RbAg3Br4 (Pm-3m); DFT (PBE); incompressibility: 27 GPa
HgBeS2 (P-4m2); DFT (PBEsol); incompressibility: 76 GPa